Computed values

Ca1 S2 (Pna2_1) | vdW-DF-C09 | unit cell volume 263.2 Å³ | number of formula units Z 4
Cd3GaC (Pm-3m) | PET-OMat-S (machine-learned potential) | unit cell volume (5 atoms) 102.1 Å³ | volume per atom 20.43 Å³
Ca1 I2 (Pnma) | vdW-DF3-opt1 | unit cell volume (12 atoms) 472.1 Å³
N2 Sn1 Sr1 (I-42d) | PBEsol+D3(BJ) | unit cell volume 260.4 Å³ | number of formula units Z 4
Ag3 Cu1 (I4/mmm) | TM | unit cell volume 123.8 Å³ | number of formula units Z 2 | volume per atom 15.48 Å³
KO3Br (R3m) | GGA-PBEsol | unit cell volume (hexagonal axes, Z = 3) 249.4 Å³
cation-ordered wurtzite Zn3WN4 | r²SCAN | unit cell volume (16 atoms) 194.9 Å³
Al3 Ga1 Ru6 W2 (I4mm) | PET-MAD-S 1.6 (machine-learned potential) | unit cell volume 332.1 Å³ | number of atoms in the cell 24
As2 Mg1 Sb2 Si2 Zn1 (C2) | GGA-PBEsol | unit cell volume 403.5 Å³ | number of formula units Z 2
C1 Hf1 N1 Nb1 (P-6m2) | PET-MAD-S 1.6 (machine-learned potential) | unit cell volume (Z = 2) 91.82 Å³ | volume per atom 11.48 Å³
Bi2 In5 Te1 (I4/mcm) | r2SCAN+rVV10 | unit cell volume (Z = 4) 912.0 Å³
Ca4 Ni1 Pd1 Rh2 Zn2 (Cm) | SevenNet-0 (machine-learned potential) | unit cell volume 415.0 Å³ | number of atoms in the cell 20
LaScO3 (P3m1) | r²SCAN | unit cell volume 69.44 Å³ | number of formula units Z 1
Ag6 Ca1 Ge2 (P4/mmm) | r2SCAN-L | unit cell volume (9 atoms) 175.0 Å³ | volume per atom 19.44 Å³
Li1 O1 Tl1 (R-3m) | r2SCAN+rVV10 | unit cell volume (hexagonal axes, Z = 6) 271.6 Å³ | volume per atom 15.09 Å³
TeF4 (P41) | r2SCAN+rVV10 | unit cell volume 415.0 Å³ | number of atoms in the cell 20